Calculated properties

ZrCl<sub>2</sub> (zirconium dichloride) (C2/m, #12); r²SCAN+D4; unit-cell volume (Z = 4): 273.4 Å³; volume per atom: 22.78 Å³
AlB2-type yttrium diboride; MACE-MPA-0 (machine-learned potential); unit cell volume: 35.85 Å³; number of formula units Z: 1; volume per atom: 11.95 Å³
Mn2IrAl (F-43m); MACE-MPA-0 (machine-learned potential); conventional cell volume: 213.0 Å³; number of formula units Z: 4; volume per atom: 13.31 Å³
MgCa<sub>3</sub>LiB<sub>3</sub>N<sub>6</sub> (R-3m, #166); r²SCAN; conventional cell volume (hexagonal axes): 503.4 Å³; number of formula units Z: 3